{"compound": "4H-silver", "space_group": "P63/mmc", "system": "(0001) plane strained biaxially by -4.5%", "method": "r2SCAN", "basal-plane ρλ [10⁻¹⁶ Ω m²]": 7.968, "out-of-plane (c-axis) ρλ product [10⁻¹⁶ Ω m²]": 8.934, "average in-plane stress (tensile positive) [GPa]": -12.82}
{"compound": "RuRh", "space_group": "R-3m", "method": "PBE", "basal-plane ρλ [10⁻¹⁶ Ω m²]": 3.845, "out-of-plane (c-axis) ρλ product [10⁻¹⁶ Ω m²]": 4.818}
{"compound": "bcc tungsten", "system": "(111) plane strained biaxially by +1%", "method": "PBE", "basal-plane ρλ [10⁻¹⁶ Ω m²]": 8.376, "out-of-plane (c-axis) ρλ product [10⁻¹⁶ Ω m²]": 8.195}
{"compound": "HfRuPtSi2", "space_group": "I-4m2", "method": "r2SCAN", "basal-plane ρλ [10⁻¹⁶ Ω m²]": 16.76, "out-of-plane (c-axis) ρλ product [10⁻¹⁶ Ω m²]": 9.711, "Poisson's ratio ν_H in the Hill approximation": 0.301, "longitudinal acoustic velocity (polycrystalline average) [km s⁻¹]": 5.479, "transverse elastic wave velocity in the polycrystal [km s⁻¹]": 2.921, "Debye temperature from elastic constants [K]": 390.7}
{"compound": "Pd", "space_group": "Fm-3m", "system": "+2.4% uniaxial strain along [001]", "method": "PBEsol", "basal-plane ρλ [10⁻¹⁶ Ω m²]": 4.000, "out-of-plane (c-axis) ρλ product [10⁻¹⁶ Ω m²]": 4.024, "energy difference ΔE with respect to the unstrained lattice [meV per atom]": 2.846, "σ_uniaxial (tensile > 0) [GPa]": 2.509}
{"compound": "ordered Hf0.5Ti0.5N", "space_group": "R3m", "system": "using the HfZrN2 cell parameters", "method": "PBEsol", "basal-plane ρλ [10⁻¹⁶ Ω m²]": 13.89, "out-of-plane (c-axis) ρλ product [10⁻¹⁶ Ω m²]": 13.39}
{"compound": "WC-type molybdenum mononitride", "method": "PBEsol", "basal-plane ρλ [10⁻¹⁶ Ω m²]": 6.115, "out-of-plane (c-axis) ρλ product [10⁻¹⁶ Ω m²]": 4.567}
{"compound": "Ti2Cd", "space_group": "I4/mmm", "system": "using the Ti2Pd cell parameters", "method": "r2SCAN", "basal-plane ρλ [10⁻¹⁶ Ω m²]": 9.959, "out-of-plane (c-axis) ρλ product [10⁻¹⁶ Ω m²]": 24.46}
{"compound": "hcp zinc", "space_group": "P63/mmc", "method": "r2SCAN", "basal-plane ρλ [10⁻¹⁶ Ω m²]": 11.79, "out-of-plane (c-axis) ρλ product [10⁻¹⁶ Ω m²]": 7.037}
{"compound": "indium (In)", "space_group": "I4/mmm", "system": "at 0.5 GPa", "method": "r2SCAN", "basal-plane ρλ [10⁻¹⁶ Ω m²]": 6.708, "out-of-plane (c-axis) ρλ product [10⁻¹⁶ Ω m²]": 7.642}
{"compound": "γ-TiAl", "space_group": "P4/mmm", "system": "at 10 GPa", "method": "r2SCAN", "basal-plane ρλ [10⁻¹⁶ Ω m²]": 7.955, "out-of-plane (c-axis) ρλ product [10⁻¹⁶ Ω m²]": 10.04}
{"compound": "purple plague (AuAl2)", "system": "(001) plane strained biaxially by +1%", "method": "r2SCAN", "basal-plane ρλ [10⁻¹⁶ Ω m²]": 10.00, "out-of-plane (c-axis) ρλ product [10⁻¹⁶ Ω m²]": 10.57, "energy difference ΔE with respect to the unstrained lattice [meV per atom]": 1.495, "average in-plane stress (tensile positive) [GPa]": 1.302}
{"compound": "AuGa2", "space_group": "Fm-3m", "system": "-1.2% [001] uniaxial strain", "method": "r2SCAN", "basal-plane ρλ [10⁻¹⁶ Ω m²]": 10.45, "out-of-plane (c-axis) ρλ product [10⁻¹⁶ Ω m²]": 11.19, "energy difference ΔE with respect to the unstrained lattice [meV per atom]": 0.088, "σ_uniaxial (tensile > 0) [GPa]": -0.266}
{"compound": "TaMo2", "space_group": "I4/mmm", "method": "PBEsol", "basal-plane ρλ [10⁻¹⁶ Ω m²]": 8.279, "out-of-plane (c-axis) ρλ product [10⁻¹⁶ Ω m²]": 9.629}
{"compound": "rock-salt yttrium monosulfide", "system": "(001) plane strained biaxially by +0.8%", "method": "r2SCAN", "basal-plane ρλ [10⁻¹⁶ Ω m²]": 10.19, "out-of-plane (c-axis) ρλ product [10⁻¹⁶ Ω m²]": 9.757, "energy difference ΔE with respect to the unstrained lattice [meV per atom]": 2.232, "average in-plane stress (tensile positive) [GPa]": 2.017}
{"compound": "CV2", "space_group": "P-3m1", "method": "r2SCAN", "basal-plane ρλ [10⁻¹⁶ Ω m²]": 23.30, "out-of-plane (c-axis) ρλ product [10⁻¹⁶ Ω m²]": 20.09}
{"compound": "ZrNbN", "space_group": "P3m1", "system": "on the lattice of ZrWN", "method": "r2SCAN", "basal-plane ρλ [10⁻¹⁶ Ω m²]": 26.22, "out-of-plane (c-axis) ρλ product [10⁻¹⁶ Ω m²]": 20.58}
{"compound": "ordered Zr0.5Ti0.5N", "space_group": "P-6m2", "method": "PBEsol", "basal-plane ρλ [10⁻¹⁶ Ω m²]": 22.66, "out-of-plane (c-axis) ρλ product [10⁻¹⁶ Ω m²]": 8.041}
{"compound": "InBP2", "space_group": "R-3m", "method": "r2SCAN", "basal-plane ρλ [10⁻¹⁶ Ω m²]": 8.485}
{"compound": "rock-salt TiN", "space_group": "Fm-3m", "system": "-2% uniaxial strain along [111]", "method": "r2SCAN", "basal-plane ρλ [10⁻¹⁶ Ω m²]": 6.086, "out-of-plane (c-axis) ρλ product [10⁻¹⁶ Ω m²]": 5.776, "energy difference ΔE with respect to the unstrained lattice [meV per atom]": 5.311, "σ_uniaxial (tensile > 0) [GPa]": -9.113}
{"compound": "molybdenum phosphide (MoP)", "space_group": "P-6m2", "system": "at 2 GPa", "method": "PBEsol", "basal-plane ρλ [10⁻¹⁶ Ω m²]": 12.42, "out-of-plane (c-axis) ρλ product [10⁻¹⁶ Ω m²]": 8.960}
{"compound": "LaCu2", "space_group": "P6/mmm", "system": "+2.4% [0001] uniaxial strain", "method": "PBEsol", "basal-plane ρλ [10⁻¹⁶ Ω m²]": 9.602, "out-of-plane (c-axis) ρλ product [10⁻¹⁶ Ω m²]": 16.14, "energy difference ΔE with respect to the unstrained lattice [meV per atom]": 1.866, "σ_uniaxial (tensile > 0) [GPa]": 1.104}
{"compound": "face-centered cubic titanium", "system": "(111) plane strained biaxially by +1.6%", "method": "r2SCAN", "basal-plane ρλ [10⁻¹⁶ Ω m²]": 6.027, "out-of-plane (c-axis) ρλ product [10⁻¹⁶ Ω m²]": 6.460, "energy difference ΔE with respect to the unstrained lattice [meV per atom]": 6.188, "average in-plane stress (tensile positive) [GPa]": 3.416}
{"compound": "fcc copper", "system": "(001) plane strained biaxially by +1.5%", "method": "RPBE", "basal-plane ρλ [10⁻¹⁶ Ω m²]": 6.929, "out-of-plane (c-axis) ρλ product [10⁻¹⁶ Ω m²]": 7.033, "energy difference ΔE with respect to the unstrained lattice [meV per atom]": 0.692, "average in-plane stress (tensile positive) [GPa]": 0.923}